DFT results

O8 Ta2 Ti1 V1 in Imm2 / WC (remark: another spin order may be lower) / net magnetic moment: 2.98 μB/formula unit
Pb3 S1 Se2 in Pmmn / r2SCAN+rVV10 / net magnetic moment: 0.00 μB/formula unit